Calculated properties

formula, space group, functional, result
Pt₅PbGe, P4/mmm, r²SCAN+SOC, volume of the unit cell (7 atoms) 117.8 Å³; volume per atom 16.83 Å³
Mg2SeF2, I41/amd, HSE06, volume of the unit cell (Z = 4) 362.2 Å³; volume per atom 18.11 Å³
AuSbTe, C2/c, r²SCAN+D4, volume of the unit cell 659.8 Å³; number of formula units Z 8; volume per atom 27.49 Å³
NaMg₂InSe₂S₂, Fmm2, vdW-DF3-opt2, volume of the unit cell 843.4 Å³; number of formula units Z 4; volume per atom 26.36 Å³
ZnTlScO₄, R3m, PW91, volume of the unit cell (hexagonal axes) 286.5 Å³; number of formula units Z 3; volume per atom 13.64 Å³
Ta3Nb5Au2, Amm2, N12, volume of the unit cell (20 atoms) 349.7 Å³; volume per atom 17.48 Å³
ordered TiSi₀.₅Ge₁.₅, C2, PBE, volume of the unit cell (12 atoms) 189.2 Å³
WIrCu, I4mm, vdW-DF-cx, volume of the unit cell (Z = 2) 83.81 Å³